{"compound": "Ca₂ScSbO₆", "space_group": "P2₁/c, no. 14", "system": "at a temperature of 300 K", "method": "r²SCAN", "κ_L ∥ a (within one 100 nm grain) [W/mK]": 4.5, "lattice thermal conductivity κ_L of an individual 100 nm crystallite along the b axis [W/mK]": 4.6, "lattice thermal conductivity along the c axis within a single 100 nm grain [W/mK]": 4.9}
{"compound": "CsLuS₂", "space_group": "R3̄m, no. 166", "system": "at a temperature of 600 K", "method": "r2SCAN+rVV10", "κ_L ∥ a (within one 100 nm grain) [W/mK]": 1.8, "lattice thermal conductivity κ_L of an individual 100 nm crystallite along the b axis [W/mK]": 1.8, "lattice thermal conductivity along the c axis within a single 100 nm grain [W/mK]": 1.1}
{"compound": "Mg₂CoV₂O₈", "space_group": "Cmce, no. 64", "system": "at a temperature of 600 K", "method": "r2SCAN+U", "κ_L ∥ a (within one 100 nm grain) [W/mK]": 3.6, "lattice thermal conductivity κ_L of an individual 100 nm crystallite along the b axis [W/mK]": 2.9, "lattice thermal conductivity along the c axis within a single 100 nm grain [W/mK]": 3.3}
{"compound": "Cu₂B₂Se₃S", "space_group": "C2, no. 5", "system": "at a temperature of 600 K", "method": "r²SCAN", "κ_L ∥ a (within one 100 nm grain) [W/mK]": 2.1, "lattice thermal conductivity κ_L of an individual 100 nm crystallite along the b axis [W/mK]": 2.1, "lattice thermal conductivity along the c axis within a single 100 nm grain [W/mK]": 2.0}
{"compound": "bismuth orthoborate", "space_group": "P2₁/c, no. 14", "system": "at a temperature of 600 K", "method": "r²SCAN", "κ_L ∥ a (within one 100 nm grain) [W/mK]": 1.2, "lattice thermal conductivity κ_L of an individual 100 nm crystallite along the b axis [W/mK]": 1.3, "lattice thermal conductivity along the c axis within a single 100 nm grain [W/mK]": 1.3}
{"compound": "Pt₃CrO₈", "space_group": "P6₃mc, no. 186", "system": "at a temperature of 600 K", "method": "r²SCAN", "κ_L ∥ a (within one 100 nm grain) [W/mK]": 11, "lattice thermal conductivity κ_L of an individual 100 nm crystallite along the b axis [W/mK]": 11, "lattice thermal conductivity along the c axis within a single 100 nm grain [W/mK]": 5.1}
{"compound": "HfP₂Se₆", "space_group": "R3, no. 146", "system": "at a temperature of 300 K", "method": "r2SCAN+rVV10", "κ_L ∥ a (within one 100 nm grain) [W/mK]": 2.1, "lattice thermal conductivity κ_L of an individual 100 nm crystallite along the b axis [W/mK]": 2.1, "lattice thermal conductivity along the c axis within a single 100 nm grain [W/mK]": 0.51}
{"compound": "Li2Ag2TiS4", "space_group": "I-42m", "system": "at 300 K", "method": "r²SCAN", "κ_L ∥ a (within one 100 nm grain) [W/mK]": 1.1, "lattice thermal conductivity κ_L of an individual 100 nm crystallite along the b axis [W/mK]": 1.1, "lattice thermal conductivity along the c axis within a single 100 nm grain [W/mK]": 0.57}
{"compound": "La₂GeO₄(CO₃)", "space_group": "P1̄, no. 2", "system": "at a temperature of 600 K", "method": "r²SCAN", "κ_L ∥ a (within one 100 nm grain) [W/mK]": 1.4, "lattice thermal conductivity κ_L of an individual 100 nm crystallite along the b axis [W/mK]": 1.2, "lattice thermal conductivity along the c axis within a single 100 nm grain [W/mK]": 1.2}
{"compound": "ordered CdSe₀.₂₅S₀.₇₅", "space_group": "Pmn2₁, no. 31", "system": "at a temperature of 300 K", "method": "r2SCAN+rVV10", "κ_L ∥ a (within one 100 nm grain) [W/mK]": 2.7, "lattice thermal conductivity κ_L of an individual 100 nm crystallite along the b axis [W/mK]": 2.7, "lattice thermal conductivity along the c axis within a single 100 nm grain [W/mK]": 3.0}
{"compound": "Ag₂FeGeS₄", "space_group": "I4̄, no. 82", "system": "at a temperature of 300 K", "method": "r²SCAN", "κ_L ∥ a (within one 100 nm grain) [W/mK]": 0.74, "lattice thermal conductivity κ_L of an individual 100 nm crystallite along the b axis [W/mK]": 0.74, "lattice thermal conductivity along the c axis within a single 100 nm grain [W/mK]": 0.65}
{"compound": "Gd₂GeB₂O₈", "space_group": "Pbcn, no. 60", "system": "at a temperature of 600 K", "method": "r²SCAN", "κ_L ∥ a (within one 100 nm grain) [W/mK]": 2.7, "lattice thermal conductivity κ_L of an individual 100 nm crystallite along the b axis [W/mK]": 3.1, "lattice thermal conductivity along the c axis within a single 100 nm grain [W/mK]": 1.9}